Simulation summary

crystal; symmetry; theory; formation energy [eV per atom]
Pb₂Nb₂O₃(SeO₃)₄; C2/c, monoclinic; MS2; -1.5